We ran r²SCAN+rVV10 on the cubic AlP(110)/cubic BAs(110) interface and found that its work of separation W_sep is 1.32 J/m², its minimum distance across the interface d_min is 2.02 Å and its potential step due to the interface dipole is -0.213 eV.
When VIr (space group No. 65) is calculated with DFT (r2SCAN), the partial DOS of V 3d states at EF per eV and V atom is 0.75 and the partial DOS of Ir 5d states at EF per eV and Ir atom is 0.25.
When V₃Mo₃B₄ (space group No. 38) is calculated with DFT (r2SCAN), the ΔHf is -0.68 eV per atom.
When MgCo2NiC (space group P4/mmm) is calculated with DFT (r2SCAN), the ΔHf is -0.03 eV per atom.
We ran r²SCAN with HSE06 band edges on O vacancy in SrCa(CO3)2 (space group Pmc21) (site 2b at 0.5 0.15 0.88) and found that its luminescence band width at 300 K for capture of an electron by the defect with charge +1 is 1.02 eV.
When ScPd (space group Pm-3m) is calculated with DFT (r2SCAN), the modulus of elasticity in shear is 39.6 GPa, the modulus of elasticity is 107 GPa, the Poisson's ratio σ is 0.35, the mass density is 7.03 g/cc, the hydrostatic bulk modulus is 122 GPa and the universal anisotropy factor AU is 0.07.
We ran r²SCAN with HSE06 band edges on an Ir₃Al gate on amorphous ZrO₂ (remark: a learned potential made the glass; doubtful) and found that its Schottky barrier height for holes is 3.377 eV.
We ran DFT (r2SCAN) on Ba3Sn11 (space group Immm) and found that its DOS at the Fermi level (SOC included) is 0.50 per eV per atom.
We ran PBEsol+SOC on MnNi5Al4 (space group P4/mmm) and found that its DOS within ~0.2 eV of EF is 0.508 states/eV per atom, its largest atomic spin magnetic moment is 3.411 μ_B and its magnitude of the largest atomic orbital magnetic moment is 0.024 μ_B.
When NiSiSe3 (space group C2/m) is calculated with r²SCAN+rVV10, the electron effective mass m* is 0.59 m₀.
When hole carriers in HgTiO₃ (space group No. 167) is calculated with r²SCAN+SOC, the S (300 K, doping 1e+18 cm⁻³) is 639 uV/K, the S (300 K, doping 1e+19 cm⁻³) is 442 uV/K, the S (300 K, doping 1e+20 cm⁻³) is 248 uV/K and the S (300 K, doping 1e+21 cm⁻³) is 97 uV/K.
When NaCa₂ScTe₄ (space group No. 10) is calculated with r²SCAN+rVV10, the effective mass of holes in the b direction is 0.32 m₀, the effective mass of holes at 2° to the a-axis is 0.53 m₀ and the effective mass of holes at 2° to the ab-plane normal is 1.0 m₀.